r2SCAN gives c-silicon a cell volume V (8 atoms) of 161.0 Å³.

MACE-MPA-0 (machine-learned potential) gives Co4MnV5 in P4/mmm (remark: doubtful: it relaxed to a cell whose proportions differ from the given one's by over 8%) a cell volume V of 119.5 Å³, a number of atoms in the cell of 10 and a volume per atom of 11.95 Å³.

PBEsol predicts that ZnCuPdSr in R3m has a cell volume V (hexagonal axes) of 250.2 Å³ and a number of atoms in the cell of 12.

r2SCAN gives MnCa4O6 in R-3c a cell volume V (hexagonal axes, 66 atoms) of 805.9 Å³ and a volume per atom of 12.21 Å³.

PBEsol gives Ge9Si in I-4m2 a cell volume V of 450.0 Å³ and a number of formula units Z of 2.

PBE gives FeO (iron(II) oxide) in P42/mmc (remark: not the ground state) a cell volume V of 40.96 Å³ and a number of atoms in the cell of 4.

HSE06 predicts that Lu3Li3Se5S in Cm has a cell volume V of 522.1 Å³, a number of atoms in the cell of 24 and a volume per atom of 21.75 Å³.

PET-OMat-S (machine-learned potential) gives K2MnF6 (potassium hexafluoromanganate(IV)) in Fm-3m a cell volume V of 588.4 Å³, a number of formula units Z of 4 and a volume per atom of 16.35 Å³.

r2SCAN-L gives V3Ta4 in P6/mmm a cell volume V (7 atoms) of 114.1 Å³.

r2SCAN gives Fe2Rb3H9 in P63/mmc a cell volume V of 427.6 Å³, a number of atoms in the cell of 28 and a volume per atom of 15.27 Å³.

OFR2 gives BeCdSSe in Pmn21 a cell volume V (8 atoms) of 164.7 Å³.

SCAN0 gives BiScBa2O6 in R-3 (remark: doubtful) a cell volume V (hexagonal axes) of 432.0 Å³ and a number of formula units Z of 3.

PBE predicts that cristobalite-type boron phosphate has a cell volume V (12 atoms) of 132.3 Å³.

r2SCAN gives InHf2 in P63/mmc a cell volume V of 129.4 Å³ and a number of formula units Z of 2.

PBEsol predicts that Pd5PtAs in P4/mmm has a cell volume V (7 atoms) of 107.2 Å³ and a volume per atom of 15.31 Å³.

rVV10 gives Ti6PdIn in Pm-3 a cell volume V of 138.0 Å³ and a number of atoms in the cell of 8.

r2SCAN+rVV10 predicts that Tl3NpBr7 in Cm has a cell volume V (Z = 2) of 740.7 Å³.

PET-OMat-S (machine-learned potential) gives La2YAg in I4/mmm a cell volume V of 495.4 Å³ and a number of formula units Z of 4.

PBEsol gives Ga4VTa3 in Cm a cell volume V of 248.4 Å³ and a number of atoms in the cell of 16.

vdW-DF3-opt2 predicts that GaBa2 in I4/mmm has a cell volume V of 246.1 Å³ and a number of atoms in the cell of 6.

PBEsol predicts that PdW in Pmma has a cell volume V of 59.40 Å³ and a number of atoms in the cell of 4.

r2SCAN gives MgBeO2 in Pna21 a cell volume V of 144.5 Å³ and a number of atoms in the cell of 16.

r2SCAN+rVV10 predicts that BiSeI (bismuth selenoiodide) in Pmmn has a cell volume V (Z = 2) of 215.6 Å³.

MACE-MPA-0 (machine-learned potential) gives IrAsTe in Pmn21 a cell volume V (Z = 2) of 126.4 Å³.

r2SCAN+rVV10 predicts that YbNa3At6 in C2 has a cell volume V (20 atoms) of 793.6 Å³.

HSE06 predicts that Si7Se12S2 in I-4 has a cell volume V (42 atoms) of 1866 Å³ and a volume per atom of 44.44 Å³.

PBEsol predicts that GaCdSbTe in Cm has a cell volume V (Z = 2) of 249.9 Å³.

PBEsol predicts that ordered Hf0.75Ti0.25O2 in I-42m has a cell volume V (24 atoms) of 258.7 Å³.

r2SCAN+U predicts that RhFeLi2O4 in Imma has a cell volume V of 295.4 Å³ and a number of formula units Z of 4.

MACE-MPA-0 (machine-learned potential) gives YGe2 in P21/m a cell volume V (Z = 2) of 130.5 Å³.

PBEsol+D3(BJ) predicts that Al2S2Se in Cc has a cell volume V (Z = 4) of 428.3 Å³.

r2SCAN gives ilmenite MnCoO3 a cell volume V (hexagonal axes, 30 atoms) of 284.1 Å³.